formula, symmetry, case, lab value, theory, remark, result
C6H5K2NaO7, "P-1, #2", "vacancy on the O sublattice (VO), Wyckoff site 2i, x = 0.41, y = 0.09, z = 0.2", -, r2SCAN+rVV10 with HSE06 band edges, further charges may be stable, unpaired electrons (charge +2) 0.00; unpaired electrons (charge +1) 1; unpaired electrons (charge 0) 0.00
NH4VBP2O8(OH), "P21/c, #14", -, -, r2SCAN+U, -, "electrons per atom (filled shells, B 2p) 1.1; band centre from the valence band top (filled shells, B 2p) -8.31 eV; electrons per atom (filled shells, P 3p) 1.1; band centre from the valence band top (filled shells, P 3p) -6.90 eV; electrons per atom (filled shells, O 2p) 5.0; band centre from the valence band top (filled shells, O 2p) -4.70 eV"
MoO3-II, -, "(001) biaxial strain, ε∥ = -1.5%, ε⊥ = 0", unstrained MoO3 (Pnma): refractive index = 2.3, r2SCAN+rVV10, -, onset of strong absorption (10 per μm) 3.354 eV; reflectance at 589 nm 21.13 %; refractive index at 589 nm 2.701; extinction coefficient at 589 nm 0.000; refractive index at 193 nm 1.627; extinction coefficient at 193 nm 1.397
Rb3Ni2F9, "P63/mmc, #194", -, -, PBE+U, -, formation energy -2.5 eV/atom
Ba3RuO6, "P21/c, #14", -, -, r2SCAN meta-GGA, -, electron density of states mass 7.4 m_e; effective density of conduction states at 300 K 5e+20 per cm³; distance to the next conduction band of its spin 0.00 eV; hole mass 8.5 m_e; hole density of states mass 11 m_e; effective density of valence states at 300 K 9.1e+20 per cm³
Ba3MoOSe4, "Pnma, #62", -, -, r2SCAN meta-GGA, -, volume 28 Å³/atom
YNpAs2, "P4/mmm, #123", -, -, r2SCAN meta-GGA, -, net magnetic moment 0.0 μB/atom
pyrochlore Sc2Si2O7, -, interstitial Sc (Sc_i), -, r2SCAN with HSE06 band edges, further charges may be stable, transition level above valence band (+3/+2) 3.78 eV; transition level below conduction band (+3/+2) 1.89 eV; transition level above valence band (+2/+1) 4.01 eV; transition level below conduction band (+2/+1) 1.67 eV
MgCu15Zn4, "P4/mmm, #123", -, -, r2SCAN meta-GGA, -, width of hyperbolic range 0.00 eV; mean interband ε2 from 800 to 2500 nm 7.9
Bi6CdNb3O18, P1, -, -, r2SCAN meta-GGA, -, net magnetic moment 0.0 μB/atom
C24H32N2O4, "P-1, #2", -, -, r2SCAN+rVV10 shifted to the HSE06 gap, -, computed onset above band gap 0.07 eV; onset of direct absorption at 10 per μm 1.98 eV; efficiency of an ideal solar cell 0.5 μm thick by direct absorption 22.7 %
Mg4In5Al, P4/m, -, -, r2SCAN meta-GGA, -, nearest neighbours (In–Al) 3.07 Å; nearest neighbours (Mg–In) 3.08 Å
Ca4SnSe5, "C2/m, #12", -, -, r2SCAN+rVV10, -, mean Bader basin volume (Ca) 13.9 Å³; mean Bader basin volume (Sn) 23.3 Å³; mean Bader basin volume (Se) 36.6 Å³
CrSn2O6, "P42/mnm, #136", uniaxial [110] strain of -2.4%, -, r2SCAN meta-GGA, -, "largest spin moment on one atom 2.086 μB; median energy of the optical transitions 5.060 eV; energy relative to the unstrained cell 8.652 meV/atom; uniaxial stress, positive in tension -10.03 GPa"
CsRbSnTe2Se, "C2/m, #12", -, -, r2SCAN+rVV10, -, energy above hull 30 meV/atom; cohesive energy 3.04 eV/atom; density 4.31 g/cm³; formation energy with spin-orbit coupling -0.910 eV/atom
KGaSiS4, "I-4, #82", -, -, DFT (PBEsol), doubtful, mean electron effective mass 1.37 m_e
Fe3Al2Ge, P-3m1, -, -, WC, -, net magnetic moment 0.2 μB/atom
ThV2Al20, "Fd-3m, #227", -, -, r2SCAN meta-GGA, -, reflectance (450 nm) 60 %; reflectance (550 nm) 69 %; reflectance (633 nm) 70 %; reflectance (650 nm) 72 %
BiNi2SbO6, "R3, #146", -, -, HSE06 hybrid DFT, -, sizes of the largest moments within atomic spheres (Ni) 1.71 μB
CrCd3, "Pm-3m, #221", -, -, DFT-LDA, not the ground state, density of states within about 0.2 eV of the Fermi level 0.604 states/eV per atom; mean Fermi velocity 6.632 10⁵ m/s; spin polarisation near the Fermi level -7.00 %; largest spin moment on one atom 3.626 μB
OsAl2B2, "P4/mbm, #127", -, -, DFT (PBEsol), -, formation energy -0.2 eV/atom
La2AuZn4Al3, "P-4m2, #115", -, -, r2SCAN meta-GGA, -, interband ε2 (3 eV) 12; interband ε2 (5 eV) 8.5
K2Ni(C4O2S2)2·2H2O, P21/c, -, -, r2SCAN+rVV10, -, electron density of states mass 12 m_e; effective density of conduction states at 300 K 1.1e+21 per cm³; distance to the next conduction band 0.00 eV; hole mass 4.7 m_e; hole density of states mass 4.3 m_e; effective density of valence states at 300 K 2.3e+20 per cm³
C17H16O2, "P-1, #2", -, -, r2SCAN+rVV10, -, energy above hull 159 meV/atom; cohesive energy 5.11 eV/atom; density 1.33 g/cm³
In2TeSe2, "I41md, #109", "H interstitial defect (H_i), growth conditions most conducive to defect formation", -, r2SCAN+rVV10 with HSE06 band edges, further charges may be stable, formation energy with Fermi level at valence band top (charge +1) 0.37 eV; formation energy with Fermi level at valence band top (charge -1) 3.44 eV
SrPbTe2, "R-3m, #166", -, -, r2SCAN+rVV10 shifted to the HSE06 gap, -, computed onset above band gap 0.26 eV; onset of direct absorption at 10 per μm 2.70 eV; direct absorption at 589 nm 0.00 per μm; efficiency of an ideal solar cell 0.5 μm thick by direct absorption 13.9 %
Ra2TeSe2, I4/mmm, -, -, r2SCAN+rVV10 shifted to the HSE06 gap, -, refractive index at 589 nm (across c) 2.41; refractive index at 589 nm (along c) 3.72
In4NSb2As, "Pm, #6", -, -, r2SCAN meta-GGA, -, density 5.987 g/cm³; mean distance to the nearest neighbour 2.459 Å; lattice constant a 5.953 Å; lattice constant b 4.245 Å; lattice constant c 8.689 Å; β of the conventional cell 90.27 °
LuIr2Al3, "P6/mmm, #191", -, -, DFT (PBEsol), -, "elastic constant C33 366.7 GPa; elastic constant C44 82.48 GPa; Drude plasma energy (mean over directions) 5.120 eV; Drude plasma energy (in the basal plane) 3.987 eV; Drude plasma energy (along c) 6.844 eV; resistivity times mean free path, ρλ (mean over directions) 11.76 10⁻¹⁶ Ω m²"
C6H8IN3O2, P-1, -, -, r2SCAN+rVV10 shifted to the HSE06 gap, -, refractive index at 589 nm (at 34° from c) 1.59; refractive index at 589 nm (at 23° from b) 1.98; refractive index at 589 nm (at 44° from a) 2.11
Na3BaAs2, Immm, -, -, r2SCAN+rVV10, -, mean Bader charge (Na) 0.78 e; mean Bader charge (Ba) 1.23 e; mean Bader charge (As) -1.78 e
BiScTeO6, "P-31c, #163", for T = 600 K, -, r2SCAN meta-GGA, -, cubic forces at classical thermal displacements percent of harmonic 20; four phonon percent of heat carrying phonons scattering 15; tunnelling percent of conductivity 28